DFT (r2SCAN) gives the cubic BaPdGa(201) surface (P213, no. 198) a surface energy of 0.71 J/m².
hybrid DFT (HSE06) gives orthorhombic Cs3Cu2Cl5 (Pnma, no. 62) a calculated band gap of 4.24 eV.
PBEsol+DMFT predicts that orthorhombic TaNb2Cr2Mo (Cmmm, no. 65) (-2.4% biaxial strain parallel to (010)) has a calculated band gap of 0.00 eV.
r2SCAN+rVV10 gives Y6Sn2BiTe3 (C2/m) (remark: metallic, and in good metals electrons carry most of the heat) a bulk over shear modulus of 1.61, a longitudinal sound speed of 4.19 km/s, a transverse sound speed of 2.44 km/s, a mean sound speed of 2.71 km/s, a Debye temperature of 259 K and a minimum lattice thermal conductivity of 0.52 W/(m K).
r2SCAN+rVV10 gives amorphous ZrO2/La2O3/P2O5-doped SiO2 (11.1 mol% ZrO2, 7.2 mol% La2O3 and 3.9 mol% P2O5) (remark: a learned potential made the glass; this method failed its lab check; its conductivities tend to be low) a Allen-Feldman thermal conductivity (100 K) of 0.360 W/(m K), a Allen-Feldman thermal conductivity (150 K) of 0.481 W/(m K), a Allen-Feldman thermal conductivity (200 K) of 0.565 W/(m K), a Allen-Feldman thermal conductivity (250 K) of 0.626 W/(m K), a Allen-Feldman thermal conductivity (400 K) of 0.740 W/(m K) and a Allen-Feldman thermal conductivity (500 K) of 0.783 W/(m K).
DFT (PBEsol) predicts that cubic Sr2Ca6IrPd (Fm-3m, no. 225) has a density of states within about 0.4 eV of the Fermi level of 0.717 states/eV per atom.
DFT (r2SCAN) predicts that orthorhombic Ag2HfS3 (Cmce, no. 64) has a hole mass (along c) of 0.40 m_e, a hole mass (along b) of 0.45 m_e and a hole mass (along a) of 3.3 m_e.
DFT (r2SCAN) gives a ZrSi2/Si (001) Schottky junction, with Ca segregation an interface energy of 0.70 J/m².